DFT results

compound & symmetry & system & method & remark & result \\
\hline
K3Bi3NpS8 & R-3m & - & r²SCAN+rVV10 & - & nearest neighbours (Np–S) 2.71 Å; nearest neighbours (Bi–S) 2.83 Å; nearest neighbours (K–S) 3.17 Å \\
cubic VCr$_4$Al intermetallic & F$\bar{4}$3m & tungsten atom occupying a chromium lattice site, 1 out of 16 & DFT (r2SCAN) & - & density of states within about 0.4 eV of the Fermi level 0.548 states/eV per atom \\
triclinic lanthanum yttrium oxide La$_3$Y$_5$O$_{12}$ & P1 & - & DFT (r2SCAN) & signs depend on the cell's orientation & Pockels coefficient (r11) 0.40 pm/V; Pockels coefficient (r43) -0.32 pm/V; Pockels coefficient (r22) 0.31 pm/V; Pockels coefficient (r32) -0.22 pm/V; Pockels coefficient (r13) 0.18 pm/V; Pockels coefficient (r53) -0.18 pm/V \\
C12H8Cl2CoN4S2 & P-1 & - & r²SCAN+rVV10 & - & bulk over shear modulus 2.41; longitudinal sound speed 3.48 km/s; transverse sound speed 1.80 km/s; mean sound speed 2.02 km/s; Debye temperature 259 K; minimum lattice thermal conductivity 0.73 W/(m K) \\
tetragonal NiCu$_3$Ga$_4$Al$_4$ intermetallic & I$\bar{4}$2m & - & r²SCAN, for the best-conducting or the mean polarisation & above a zero of ε1 at 2.15 eV that is too damped to count & energy of the lowest plasmon for the best-conducting or the mean polarisation 15.92 eV \\
monoclinic lead hydroxide chloride & C2/m & hydrogen-site vacancy, in the growth regime where the defect forms most readily & r²SCAN+rVV10 with HSE06 band edges & further charges may be stable & formation energy with Fermi level in mid gap 0.31 eV \\
hexagonal uranium germanide U$_5$Ge$_4$ & P6$_3$/mcm & - & DFT (r2SCAN) & - & largest atomic moment 2.69 μB; magnetisation 0.83 T; size of the spin polarisation at Fermi level 76 %; lead of parallel spins over the best other order 19 meV per magnetic atom \\
triclinic copper zinc fluoride CuZn$_2$F$_8$ & P$\bar{1}$ & - & r²SCAN+rVV10 & - & volume 11 Å³ per atom \\
VCu & P4/nmm & at 16 GPa & DFT (PBEsol) & without LO-TO splitting & highest zone-center phonon frequency 298 cm⁻¹ \\
CuAsTe2 & Pnma & - & hybrid DFT (HSE06) & - & calculated band gap 0.7 eV \\
cubic MnIrPd$_6$ intermetallic & Fm$\bar{3}$m & - & DFT (r2SCAN) & - & reflectance (450 nm) 58 %; reflectance (550 nm) 64 %; reflectance (633 nm) 71 %; reflectance (650 nm) 72 % \\
rhombohedral yttrium bismuth telluride YBiTe$_3$ & R3m & - & hybrid DFT (HSE06) & - & calculated band gap 1.4 eV \\
amorphous Ga49Si29Sn22 oxide & - & - & DFT (r2SCAN) & a learned potential made the glass & static dielectric constant 10.0 \\
Ni4AgSe8 & F-43m & - & optB88-vdW & - & density of states within about 0.4 eV of the Fermi level 0.575 states/eV per atom \\
La2MgIr4P3 & P-4m2 & - & DFT (r2SCAN) & - & field gradient Vzz (La) 7.60 ×10²¹ V/m²; field gradient's asymmetry (La) 0.13; quadrupole coupling size (La) 37.9 MHz; highest NQR line (La) 8.10 MHz; field gradient Vzz (Mg) -0.83 ×10²¹ V/m²; field gradient's asymmetry (Mg) 0.00 \\
bixbyite indium sesquioxide & - & molybdenum atom occupying an indium lattice site paired with a gallium atom occupying an indium lattice site & hybrid DFT (HSE06) & - & net spin moment (charge +3) 0 μB; net spin moment (charge +2) 1 μB; net spin moment (charge +1) 2 μB \\
tetragonal NbW$_4$Mo$_5$ intermetallic & P4/mmm & - & MACE-MPA-0 (machine-learned potential) & - & formation energy 0.0 eV per atom \\
monoclinic hafnium zirconium silicide HfZr$_7$Si$_8$ & Cm & - & TM & - & calculated band gap 0.0 eV \\
rhombohedral sodium bismuth indium sulfide Na$_4$BiIn$_3$S$_8$ & R$\bar{3}$m & - & DFT (r2SCAN) & - & electrons per atom (filled shells, Bi 6s) 2.0; band centre from the valence band top (filled shells, Bi 6s) -9.41 eV; electrons per atom (filled shells, Bi 6p) 2.1; electrons per atom (filled shells, In 5s) 0.9; band centre from the valence band top (filled shells, In 5s) -5.97 eV; electrons per atom (filled shells, In 5p) 1.5 \\
rhombohedral yttrium silver telluride YAgTe$_2$ & R$\bar{3}$m & - & r²SCAN+rVV10 shifted to the HSE06 gap & - & refractive index at long wavelengths 2.55; electronic permittivity 6.49; refractive index at 589 nm 2.87; birefringence at long wavelengths 0.210; birefringence at 589 nm 0.214; onset of direct absorption at 1 per μm 2.74 eV \\
rhombohedral HfCu$_4$Be intermetallic & R3m & - & DFT (r2SCAN) & - & calculated band gap with spin-orbit coupling 0.00 eV \\
monazite-type bismuth(III) phosphate & - & promethium atom occupying a bismuth lattice site, in the growth regime where the defect forms most readily & r²SCAN with HSE06 band edges & - & formation energy with Fermi level in mid gap 0.02 eV \\
monoclinic C$_4$H$_{12}$AlLi & P2$_1$/c & - & r²SCAN+rVV10 & - & formation energy -0.2 eV per atom \\
C10H13O11Pr & P-1 & - & r²SCAN+rVV10 & 4f levels left out & energy above hull 122 meV/atom; density 2.28 g/cm³ \\
monoclinic ZnNi$_3$(P$_2$O$_7$)$_2$ & P2$_1$/c & - & r²SCAN+U & - & mean Bader basin volume (Zn) 10.4 Å³; mean Bader basin volume (Ni) 8.9 Å³; mean Bader basin volume (P) 2.8 Å³; mean Bader basin volume (O) 12.9 Å³ \\
tetragonal copper indium aluminum telluride Cu$_2$InAlTe$_4$ & I$\bar{4}$2m & calculated at 300 K & r²SCAN+rVV10 & - & frequency below which heat is carried in 100 nm grains (50%) 43 cm-1; frequency below which heat is carried in 100 nm grains (90%) 94 cm-1 \\
MoCrGaC & P-6m2 & - & DFT (r2SCAN) & metallic, and in good metals electrons carry most of the heat & bulk over shear modulus 1.72; longitudinal sound speed 6.48 km/s; transverse sound speed 3.70 km/s; mean sound speed 4.12 km/s; Debye temperature 528 K; minimum lattice thermal conductivity 1.4 W/(m K) \\
orthorhombic barium magnesium sulfide BaMgS$_2$ & Pmmn & holes & r²SCAN with spin–orbit coupling & - & Seebeck coefficient at 300 K (doping 1e+18 per cm³) 485 μV/K; Seebeck coefficient at 300 K (doping 1e+19 per cm³) 295 μV/K; Seebeck coefficient at 300 K (doping 1e+20 per cm³) 161 μV/K; Seebeck coefficient at 300 K (doping 1e+21 per cm³) 104 μV/K \\
Cs3UNp2S6 & C2/m & - & r²SCAN+rVV10 & - & site moments (U) 2.53 μB; site moments (Np) 3.66 μB \\
tetragonal potassium manganese bromide K$_2$MnBr$_5$ & I4mm & - & a switching path (energies and Berry phases in r²SCAN+rVV10) & - & ideal switching field 44.5 MV/cm \\
DyRh3B2 & P6/mmm & (0001) surface, ending in 3 Rh over DyB2 & DFT (r2SCAN) & - & work function 4.9 eV \\
CaYGa2 & P4/mmm & - & DFT (r2SCAN) & - & permittivity at 633 nm (ε1) 2.3; permittivity at 633 nm (ε2) 29 \\